Crystal, Symmetry, Method, Result
K1 Na1 P2 Zn2, "P-3m1, No. 164", PET-OMAD-S+D3(BJ) (machine-learned potential), volume of the conventional unit cell 121.6 Å³; number of formula units Z 1
In1 S4 Sn2, "P2_1/m, No. 11", r²SCAN+rVV10, volume of the conventional unit cell (Z = 4) 634.2 Å³
In1 Mg1 Pt2, "Cmcm, No. 63", WC, volume of the conventional unit cell (Z = 4) 267.7 Å³
H1 Pt2, "P-6m2, No. 187", r²SCAN+rVV10, volume of the conventional unit cell 73.08 Å³; number of atoms in the cell 6
O6 U1 Y2, "P-3m1, No. 164", r²SCAN+D4, volume of the conventional unit cell (Z = 1) 114.2 Å³
green phase BaHo2CuO5, -, PBE+D3, volume of the conventional unit cell (36 atoms) 486.0 Å³; volume per atom 13.50 Å³
Li3 N1, "P-3c1, No. 165", r2SCAN, volume of the conventional unit cell 202.3 Å³; number of formula units Z 6; volume per atom 8.430 Å³
Ag2 Au1 Zn1, "P4/mmm, No. 123", PBEsol, volume of the conventional unit cell (Z = 1) 64.14 Å³
In2Y3Al3N8, Cm, PBE, volume of the conventional unit cell 471.3 Å³; number of formula units Z 2; volume per atom 14.73 Å³
Se2 Sn1 Zn1, "I4/mcm, No. 140", PBE, volume of the conventional unit cell (Z = 4) 367.5 Å³; volume per atom 22.97 Å³
Hf6 Mn1 P2, "P-62m, No. 189", MACE-MPA-0 (machine-learned potential), volume of the conventional unit cell 161.8 Å³; number of formula units Z 1; volume per atom 17.98 Å³
Be1 C1 N2, "I-42d, No. 122", r²SCANh, volume of the conventional unit cell (Z = 8) 300.2 Å³